DFT results

Task: estimate the r2SCAN+rVV10 result for C26H28O2S4 (space group P-1).
Answer: oxygen electric field gradient (V_zz) -14.6 ×10²¹ V/m², EFG asymmetry (O) 0.06, abs(C_Q) for O 9.04 MHz and highest pure quadrupole resonance frequency of oxygen 2.71 MHz

Q: What does r2SCAN with HSE06 band edges give for As on Ga's site in wurtzite GaN (space group P63mc) (in the growth that favours it most)?
A: The formation energy at the VBM for charge state +2 is -0.43 eV.

Task: estimate the r2SCAN result for HfPd6Bi (space group P4/mmm).
Answer: volume per atom 17 A^3/atom

Q: What does r2SCAN give for Ga4LaSr2 (space group Immm)?
A: The La 5d electron count per atom (filled states) is 1.9, the lanthanum 5d band centre (filled states only, Fermi level at zero) is -1.64 eV, the La 4f electron count per atom (filled states) is 0.1, the lanthanum 4f band centre (filled states only, Fermi level at zero) is -1.24 eV, the Ga 4s electron count per atom (filled states) is 1.2 and the gallium 4s band centre (filled states only, Fermi level at zero) is -6.07 eV.